Calculated properties

With r2SCAN, we obtain for Ti2Rh5Ir in Pbam an interband ε2 (3 eV) of 29 and an interband ε2 (5 eV) of 6.7.

With PBEsol, we obtain for a substitutional lithium atom (Li_{Co}) in α-Co in P63/mmc (on 1 of 36 sublattice sites) a substitution energy of 0.79 eV.

Calculations on In1 P1 Se5 Ti1 in C2/m with r2SCAN+rVV10 shifted to the HSE06 gap yield a refractive index at 589 nm (along b) of 3.29, a refractive index at 589 nm (at 24° from c) of 3.16 and a refractive index at 589 nm (at 35° from a) of 3.85.

With HSE06, we obtain for Cr1 Eu1 O6 Te1 in P-31c a calculated least direct gap of 1.81 eV.

With r2SCAN+rVV10 with HSE06 band edges, we obtain for a terbium dopant on a mercury site (Tb_{Hg}) in Cd2 Hg1 S2 Se1 in Cmc21 (Δμ at the growth limit of lowest defect ΔHf) a formation energy with Fermi level at valence band top (charge +1) of -0.05 eV and a formation energy with Fermi level at valence band top (charge 0) of 1.33 eV.

Calculations on ordered Mg0.5Zn0.5Te in I-42d (under biaxial strain of -0.5% in the (110) plane) with PBEsol yield a lowest optical phonon at the zone centre (negative if imaginary) of 50.00 cm⁻¹.

With r2SCAN, we obtain for Cu1 Sr1 Zn11 in C2/m a colour CIELAB (L*) of 88, a colour CIELAB (a*) of 1, a colour CIELAB (b*) of 0.00 and a colour CIELAB (C*) of 1.

With r2SCAN, we obtain for La2CuSbS5 in Ima2 (remark: has imaginary modes) a most imaginary phonon frequency of -63 cm-1, a highest phonon frequency of 358 cm-1 and a highest longitudinal phonon frequency at gamma of 354 cm-1.

With r2SCAN+rVV10 with HSE06 band edges, we obtain for a fluorine dopant on a sulfur site (F_{S}) in Bi1 Ga1 In2 S6 in P21/m (site multiplicity 2, Wyckoff letter e, coordinates 0.46 0.25 0.73) (remark: further charges may be stable) a transition level above valence band (+1/-1) of 2.45 eV and a transition level below conduction band (+1/-1) of 0.27 eV.

With SCAN, we obtain for K2OsBr6 in Fm-3m a calculated band gap of 0.00 eV.

With r2SCAN+rVV10, we obtain for S8 Tl4 U1 Y3 in R-3m an electron density of states mass of 1.2 m_e, an effective density of conduction states at 300 K of 3.3e+19 per cm³, a distance to the next conduction band of its spin of 0.06 eV, a hole mass of 2.8 m_e, a hole density of states mass of 2.9 m_e and an effective density of valence states at 300 K of 1.3e+20 per cm³.

Calculations on Ag2SnAsTe4 in P2/m with r2SCAN+rVV10 yield a band centre from the Fermi level (filled shells, Te 5p) of -3.11 eV.

Calculations on CdHg3Se2STe in Cm with PET-MAD-S 1.6 (machine-learned potential) yield a volume of 30.0 Å³/atom.

With r2SCAN+rVV10, we obtain for hexagonal MoTe2(0001) grown on InBr(010), coincidence cell 2 a work of separation of 0.336 J/m², a shortest distance across of 3.61 Å and an interface dipole of 0.0395 eV.

With PBEsol, we obtain for K1 O3 Ta1 in Pm-3m an electronic permittivity of 5.46. As measured, K1 O3 Ta1 (Pm-3m) has an electronic permittivity of 4.592.

Calculations on Hf6MnIn2 in P-62m with r2SCAN with spin–orbit coupling yield a magnetic anisotropy constant of 0.41 MJ/m³ and a magnetic anisotropy energy of 0.48 meV per magnetic atom.

With r2SCAN+U, we obtain for Cr1 Nb1 O6 V1 in P42nm a density of 5.13 g/cm³.

With r2SCAN, we obtain for N1 Ta3 Zr3 in Fd-3m a shear modulus of 55.9 GPa, a Young's modulus of 150 GPa, a Poisson ratio of 0.34, a density of 11 g/cm³, a hydrostatic bulk modulus of 160 GPa and a universal anisotropy index of 0.16.

With r2SCAN with HSE06 band edges, we obtain for Zn vacancy in α-BaZn2As2 in Pnma (site 4c at 0.1 0.25 0.05, in the growth that favours it most) a formation energy with Fermi level at valence band top (charge 0) of 0.96 eV, a formation energy with Fermi level at valence band top (charge -1) of 0.97 eV and a formation energy with Fermi level at valence band top (charge -2) of 1.00 eV.

Calculations on Ir1 O7 Y3 in P21/m with r2SCAN yield an elastic constant (C44) of 74.9 GPa, an elastic constant (C55) of 73.0 GPa, an elastic constant (C66) of 95.8 GPa, an elastic constant (C15) of -12.1 GPa, an elastic constant (C25) of -26.6 GPa and an elastic constant (C35) of -28.3 GPa.

With r2SCAN, we obtain for a neutral Bi vacancy in Nd2BiO2 in I4/mmm (Bi-rich) a unrelaxed formation energy of 1.55 eV.

Calculations on YbCrO3 orthochromite with HSE06 yield a calculated band gap of 3.57 eV.

With r2SCAN with spin–orbit coupling, we obtain for Ge1 P3 in R-3m (remark: The undoped crystal's own electrons and holes change the coefficient by 10 μV/K or more up to 10²¹ per cm³ at 300 K, up to 10²¹ at 600 K and up to 10²¹ at 900 K, and the second set's often at heavier doping and lower temperature too. Those values hang on the overlap, and on giving electrons and holes the same relaxation time. r2SCAN can close a real gap. HSE06 gives these bands no gap) a undoped conductivity over relaxation time (300 K) of 380 ×10¹⁸ per Ω m s, a undoped conductivity over relaxation time (600 K) of 380 ×10¹⁸ per Ω m s and a undoped conductivity over relaxation time (900 K) of 380 ×10¹⁸ per Ω m s.

With r2SCAN+U, we obtain for O4 Ta1 Ti1 in Cmm2 an energy above hull of 9 meV/atom, a density of 7.09 g/cm³ and a formation energy with spin-orbit coupling of -3.227 eV/atom.

Calculations on Au1 Cu1 In2 S4 in Fmm2 with HSE06 yield an electronic permittivity of 6.59, a refractive index of 2.57, a birefringence of 0.210, a reflectance below the gap of 0.193 and an electronic polarisability of 28.4 Å³ per formula unit.

With HSE06, we obtain for Gd4 N2 S2 Se1 in C2/m a calculated least direct gap of 2.22 eV.

Calculations on a (001)-oriented N2 Pr1 Ti1 surface in Pmmn with r2SCAN (remark: on (001), N next to Pr, H to N and Pr) yield a barrier to splitting adsorbed NH3 in r2SCAN of 0.31 eV and a transition-state energy for splitting NH3 in r2SCAN of -0.479 eV.

Calculations on layered boron nitride-structured BN(0001) with a Tl(0001) overlayer with r2SCAN+rVV10 (remark: this method failed its lab check) yield a work of separation of 0.36 J/m², a work of adhesion (at most twice the metal's surface energy) of 0.36 J/m² and a contact angle of 104 degrees.

Calculations on NaCl-type YBi with r2SCAN+rVV10 yield a magnetic moment of 0.00 μB/atom.

With HSE06, we obtain for C5H4N2O7U in P21/c a calculated least direct gap of 4.24 eV, a calculated band gap with spin-orbit coupling of 4.02 eV and a calculated least direct gap with spin-orbit coupling of 4.02 eV.

Calculations on 2H-AgFeO2 in P63/mmc with r2SCAN+U yield a mean on site force constant (Ag) of 135 N/m, a mean on site force constant (Fe) of 226 N/m and a mean on site force constant (O) of 190 N/m.

Calculations on Ag1 Au1 Zn2 in Cm with r2SCAN yield a mean Bader basin volume (Ag) of 17.1 Å³, a mean Bader basin volume (Au) of 20.2 Å³ and a mean Bader basin volume (Zn) of 12.5 Å³.